Calculated properties

Compound, Space group, Method, Result
AlB2-type ScB2, P6/mmm, revPBE, c33 362 GPa; c44 176 GPa; c66 218 GPa
hexagonal GaMnNd3S7, P63, r2SCAN, largest spin-wave velocity 18 km s⁻¹; magnon velocity (minimum) 1.4 km s⁻¹
orthorhombic Ti4MgCaO8, Amm2, PBEsol+DMFT, largest long-lived d-shell local moment in the paramagnetic state 0.287 μB; maximum short-time (τ = 0) d-shell moment 1.363 μB; mass enhancement m*/m 1.482
LaFe4B, P6/mmm, r2SCAN, Vzz(B) -0.42 ×10²¹ V/m²; (Vxx − Vyy)/Vzz at the B site 0.00; magnitude of the B quadrupole coupling constant 0.408 MHz; highest ν_NQR(B) 0.204 MHz